Calculated properties

We ran G0W0 with the Bethe-Salpeter equation (from r2SCAN) on NbAlMg$_{2}$O$_{6}$ (R3) and found that its calculated optical band gap (G0W0-BSE) is 5.09 eV, its lowest direct excitonic transition energy from G₀W₀ and the Bethe–Salpeter equation is 5.10 eV and its calculated electron–hole binding energy counted in the optical gap E$_{opt}$ is 1.27 eV.